First-principles data

## MoAl5 [R-3c], (0001) surface, ending in MoAl2 over 3 Al
DFT (r2SCAN) results
work function Φ: 4.22 eV